Calculated properties

* sodium octafluorotantalate (Na3TaF8) (space group C2/c, No. 15), (100) in-plane biaxial strain of +2%, no out-of-plane cell relaxation: B1WC computed smallest valence-to-conduction band gap at the same k-point 6.788 eV
* Sr2PdSb (space group P21/m, No. 11): r2SCAN+rVV10 distance to the convex hull 137 meV per atom, cohesive energy per atom 3.68 eV/atom, calculated density 5.43 g cm⁻³, energy of formation including the spin-orbit interaction -0.891 eV/atom
* TiWNiAl (space group F-43m, No. 216): DFT-r2SCAN (remark: doubtful) electron-phonon resistivity at 300 K 90.3 μΩ-cm
* AgScSi2O6 (space group C2/c): DFT-r2SCAN vibrational Helmholtz energy A_vib at 50 K 84 meV per atom, vibrational Helmholtz energy A_vib at 100 K 82 meV per atom, vibrational Helmholtz energy A_vib at 200 K 73 meV per atom, vibrational Helmholtz energy A_vib at 298 K 58 meV per atom, vibrational Helmholtz energy A_vib at 600 K -20 meV per atom, vibrational Helmholtz energy A_vib at 1000 K -177 meV per atom
* Hg5S2SeTe2 (space group R3m): rMS-RPBEl (remark: doubtful: it includes the strain energy of another functional's geometry) enthalpy of formation -0.11 eV/atom
* MgIr2Zn (space group C2/m): DFT-r2SCAN mean net atomic charge of Mg from Bader analysis 1.60 e, mean net atomic charge of Ir from Bader analysis -0.95 e, mean net atomic charge of Zn from Bader analysis 0.31 e
* Li2TaO3 (space group C2/m, No. 12): DFT-r2SCAN average phonon frequency of the Li atoms 323 cm-1, average phonon frequency of the Ta atoms 183 cm-1, average phonon frequency of the O atoms 439 cm-1
* V3W2 (space group C2/m, No. 12): DFT-HSE06 enthalpy of formation -0.07 eV/atom
* Ba2HfS4 (space group I4/mmm), (001) surface: DFT-r2SCAN surface ionization energy 4.67 eV
* Pd7AsP2 (space group I4/mmm, No. 139): DFT-r2SCAN shear modulus μ 27.9 GPa, Young's modulus 79.2 GPa, Poisson ratio (ν) 0.42, calculated density 9.61 g cm⁻³, bulk modulus of elasticity 164 GPa, universal anisotropy 6.2
* Au3SbS3 (space group R3c, No. 161), mobile electrons: HSE06+SOC thermopower at 900 K for a doping level of 1e+18 cm⁻³ -672 uV/K, thermopower at 900 K for a doping level of 1e+19 cm⁻³ -474 uV/K, thermopower at 900 K for a doping level of 1e+20 cm⁻³ -278 uV/K, thermopower at 900 K for a doping level of 1e+21 cm⁻³ -105 uV/K
* Sc2AlSnC (space group P4/mmm, No. 123): DFT-r2SCAN reflectance (λ = 450 nm) 47 %, reflectance (λ = 550 nm) 48 %, reflectance (λ = 633 nm) 53 %, reflectance (λ = 650 nm) 53 %
* Ta6W (space group R-3, No. 148): DFT-r2SCAN incompressibility 216 GPa
* LiYbAlF6 (space group P-31c), holes: HSE06+SOC (remark: The holes are so heavy that they may hop rather than move in bands, which the calculation assumes) thermopower at room temperature for a doping level of 1e+18 cm⁻³ 931 uV/K, thermopower at room temperature for a doping level of 1e+19 cm⁻³ 732 uV/K, thermopower at room temperature for a doping level of 1e+20 cm⁻³ 534 uV/K
* Ca3Mg2Cu2As4 (space group P-3m1, No. 164): DFT-r2SCAN Pugh's ratio B/G 1.40, longitudinal wave velocity 5.39 km s⁻¹, transverse sound velocity 3.26 km s⁻¹, average acoustic velocity 3.60 km s⁻¹, Debye temp. 387 K, minimum lattice thermal conductivity 0.86 W/(m K)
* Rb3Ce2BiTe6 (space group C2/m, No. 12): r2SCAN+rVV10 distance to the convex hull 6 meV per atom, cohesive energy per atom 3.74 eV/atom, calculated density 5.32 g cm⁻³, energy of formation including the spin-orbit interaction -1.318 eV/atom
* Au2ZnSnTe4 (space group I-42m), on the lattice of Ag2ZnSnTe4: DFT-PBEsol computed bandgap 0.00 eV
* CaAgScF6 (space group P42nm), holes: r2SCAN+SOC (remark: The holes are so heavy that they may hop rather than move in bands, which the calculation assumes) thermopower at 600 K for a doping level of 1e+18 cm⁻³ 825 uV/K, thermopower at 600 K for a doping level of 1e+19 cm⁻³ 626 uV/K, thermopower at 600 K for a doping level of 1e+20 cm⁻³ 427 uV/K, thermopower at 600 K for a doping level of 1e+21 cm⁻³ 224 uV/K
* Rh3Pt5 (space group P4/mmm, No. 123): DFT-r2SCAN Rh-4d N(EF) per eV per Rh atom 1.49, Pt-5d N(EF) per eV per Pt atom 1.00
* Nb2Mn4Si5 (space group Ibam, No. 72): DFT-r2SCAN enthalpy of formation -0.51 eV/atom
* MgZr6Zn5 (space group Immm, No. 71): DFT-r2SCAN electric field gradient (EFG) Vzz at magnesium nuclei -0.18 ×10²¹ V/m², η of the EFG at Mg 0.33, Mg quadrupolar coupling constant CQ (absolute value) 0.856 MHz, highest Mg NQR frequency 0.252 MHz
* Mn3Rh13 (space group Amm2): DFT-r2SCAN cell volume per atom 13.7 Å³/atom
* BaAu2SnS4 (space group C2221, No. 20), (0 1 1) surface plane: r2SCAN+rVV10 surface ionization energy 5.80 eV
* FeAuI4 (space group I-4, No. 82): r2SCAN+SOC m_orb(Fe) for M ∥ c 0.119 μB, Fe orbital moment for magnetization along the a axis 0.122 μB
* Mg4Rh2SnGe (space group P-6m2, No. 187): DFT-r2SCAN enthalpy of formation -0.47 eV/atom
* La4Ni4Bi3Sb5 (space group P-4m2, No. 115): r2SCAN+rVV10 mean net atomic charge of La from Bader analysis 1.50 e, mean net atomic charge of Ni from Bader analysis -0.34 e, mean net atomic charge of Bi from Bader analysis -0.47 e, mean net atomic charge of Sb from Bader analysis -0.64 e
* C24H16FeN10Se2 (space group P-1, No. 2): r2SCAN+rVV10 shifted to the HSE06 gap computed absorption onset energy minus bandgap 0.08 eV, direct absorption edge (α = 10 μm⁻¹) 2.80 eV, direct absorption coefficient at 589 nm 0.00 per μm, ideal solar cell efficiency for a 0.5 μm thick absorber with direct absorption only 11.4 %
* CuPt-ordered Ga2AsP (space group R3m): DFT-r2SCAN electron Fröhlich coupling constant 0.106, polaron binding energy for electrons 4.5 meV, electron polaron effective mass 0.14 m₀, αh 0.169, hole polaron binding energy 7.2 meV, polaron mass for holes 0.33 m₀
* Ag2BeSiTe4 (space group I-4, No. 82): DD-RSH-CAM with spin-orbit coupling computed bandgap 1.69 eV
* Sc2TiGaC (space group P4/mmm, No. 123): DFT-r2SCAN volume-specific absorption cross-section σ_abs/V of a small sphere in H₂O (400–700 nm) 11 μm²/μm³, volume-specific absorption cross-section σ_abs/V of a small sphere in H₂O (700–1350 nm) 2.8 μm²/μm³
* Cs4Y3USe8 (space group R-3m): r2SCAN+rVV10 mean net atomic charge of Cs from Bader analysis 0.77 e, mean net atomic charge of Y from Bader analysis 1.97 e, mean net atomic charge of U from Bader analysis 1.86 e, mean net atomic charge of Se from Bader analysis -1.36 e
* Sn6As2TeSe3 (space group C2/m, No. 12): r2SCAN+rVV10 volume-specific absorption cross-section σ_abs/V of a small sphere in H₂O (400–700 nm) 8.3 μm²/μm³, volume-specific absorption cross-section σ_abs/V of a small sphere in H₂O (700–1350 nm) 2.4 μm²/μm³